First-principles data

According to r2SCAN with HSE06 band edges, a Bi monovacancy in changchengite (BiIrS) (under the most favorable growth conditions for the defect) has a formation energy with Fermi level at valence band top (charge +3) of 3.05 eV, a formation energy with Fermi level at valence band top (charge +1) of 3.00 eV, a formation energy with Fermi level at valence band top (charge -1) of 4.56 eV, a formation energy with Fermi level at valence band top (charge -2) of 5.54 eV and a formation energy with Fermi level at valence band top (charge -3) of 7.48 eV.
According to r2SCAN with HSE06 band edges, B vacancy in Al3BC3 (P63cm) (site 4b at 1/3 2/3 0.26, in the growth that favours it most) (remark: further charges may be stable) has a formation energy with Fermi level at valence band top (charge -3) of 9.02 eV.
At the r2SCAN+rVV10 with HSE06 band edges level, a Ga monovacancy in orthorhombic Ga1 S3 Y1 (Ama2, #40) (under the most favorable growth conditions for the defect) (remark: further charges may be stable) shows a formation energy with Fermi level at valence band top (charge -3) of 7.59 eV.
According to r2SCAN+rVV10 with HSE06 band edges, a Si atom occupying an Al lattice site in rhombohedral MgAl2S4 (magnesium thioaluminate) (R-3m, #166) (under the most favorable growth conditions for the defect) has a formation energy with Fermi level at valence band top (charge +1) of -0.15 eV, a formation energy with Fermi level at valence band top (charge 0) of 1.87 eV and a formation energy with Fermi level at valence band top (charge -1) of 3.54 eV.
According to r2SCAN with HSE06 band edges, a native Al interstitial in CuAu-ordered Ga0.5Al0.5As (under the most favorable growth conditions for the defect) (remark: further charges may be stable) has a formation energy with Fermi level at valence band top (charge +3) of 1.01 eV and a formation energy with Fermi level at valence band top (charge +2) of 1.56 eV.
At the r2SCAN+rVV10 with HSE06 band edges level, a Se antisite on the Zn site in trigonal ordered Mg0.5Zn0.5Se (P3m1, #156) (under the most favorable growth conditions for the defect) (remark: further charges may be stable) shows a formation energy with Fermi level at valence band top (charge +2) of 0.62 eV, a formation energy with Fermi level at valence band top (charge +1) of 0.92 eV, a formation energy with Fermi level at valence band top (charge 0) of 1.68 eV, a formation energy with Fermi level at valence band top (charge -1) of 3.71 eV and a formation energy with Fermi level at valence band top (charge -2) of 5.57 eV.
According to r2SCAN with HSE06 band edges, a F atom occupying an O lattice site in tetragonal SrTiO3 (strontium titanate) (P4mm, #99) (Wyckoff position 1b at (0.5, 0.5, 0.02), most favourable chemical potential limit for the defect) (remark: By its imaginary polar vibration the perfect crystal would distort at 0 K, and these numbers are for the undistorted form) has a formation energy with Fermi level at valence band top (charge +1) of -3.19 eV and a formation energy with Fermi level at valence band top (charge 0) of 0.17 eV.
At the r2SCAN with HSE06 band edges level, Cr on In's site in In2TeO6 (P321) (site 3f at 0.71 0 0.5, in the growth that favours it most) (remark: further charges may be stable) shows a formation energy with Fermi level at valence band top (charge +2) of -2.62 eV, a formation energy with Fermi level at valence band top (charge +1) of -1.65 eV and a formation energy with Fermi level at valence band top (charge 0) of 0.10 eV.
According to r2SCAN with HSE06 band edges, a Li atom occupying a Ca lattice site in triclinic CaGe2O5 (under the most favorable growth conditions for the defect) (remark: further charges may be stable) has a formation energy with Fermi level at valence band top (charge +1) of 2.40 eV, a formation energy with Fermi level at valence band top (charge 0) of 1.60 eV and a formation energy with Fermi level at valence band top (charge -1) of 3.01 eV.
According to r2SCAN+rVV10 with HSE06 band edges, a Pb monovacancy in rock-salt lead telluride (Fm-3m, #225) (under the most favorable growth conditions for the defect) (remark: further charges may be stable) has a formation energy with Fermi level at valence band top (charge +4) of 1.34 eV, a formation energy with Fermi level at valence band top (charge +3) of 1.19 eV, a formation energy with Fermi level at valence band top (charge +2) of 1.03 eV, a formation energy with Fermi level at valence band top (charge +1) of 1.70 eV and a formation energy with Fermi level at valence band top (charge -2) of 1.19 eV.
According to r2SCAN+rVV10 with HSE06 band edges, a Br atom occupying a Se lattice site in monoclinic BiSe2 (bismuth diselenide) (C2/m, #12) (most favourable growth environment for this defect, position 4i, (x, y, z) = (0.35, 0, 0.39)) has a formation energy with Fermi level at valence band top (charge +1) of 0.07 eV and a formation energy with Fermi level at valence band top (charge 0) of 1.09 eV.
At the r2SCAN with HSE06 band edges level, Ca vacancy in Ca2BiGaO6 (P21/c) (in equilibrium with the phases into which the crystal would decompose) shows a formation energy with Fermi level at valence band top (charge -2) of 6.29 eV.
At the r2SCAN+rVV10 with HSE06 band edges level, an Er antisite on the Cs site in orthorhombic Cs1 Er1 Se3 Zn1 (Cmcm, #63) (under the most favorable growth conditions for the defect) shows a formation energy with Fermi level at valence band top (charge +2) of -0.48 eV, a formation energy with Fermi level at valence band top (charge +1) of 1.71 eV, a formation energy with Fermi level at valence band top (charge 0) of 3.67 eV, a formation energy with Fermi level at valence band top (charge -1) of 6.05 eV and a formation energy with Fermi level at valence band top (charge -2) of 8.75 eV.
At the r2SCAN with HSE06 band edges level, an Al atom occupying a Si lattice site in quartz (silica) (P3_221, #154) (under the most favorable growth conditions for the defect) (remark: further charges may be stable) shows a formation energy with Fermi level at valence band top (charge 0) of 1.72 eV and a formation energy with Fermi level at valence band top (charge -1) of 4.27 eV.
According to r2SCAN with HSE06 band edges, a Ga atom occupying a Ge lattice site in orthorhombic Ba2 Ge1 (Pnma, #62) (under the most favorable growth conditions for the defect) has a formation energy with Fermi level at valence band top (charge +1) of 0.41 eV, a formation energy with Fermi level at valence band top (charge 0) of 0.28 eV and a formation energy with Fermi level at valence band top (charge -1) of 0.59 eV.
At the r2SCAN with HSE06 band edges level, O on P's site in Zn2Si2AsP3 (C2) (site 4c at 0.25 0.76 0.27, in the growth that favours it most) shows a formation energy with Fermi level at valence band top (charge +1) of 1.07 eV, a formation energy with Fermi level at valence band top (charge 0) of 2.73 eV and a formation energy with Fermi level at valence band top (charge -1) of 3.98 eV.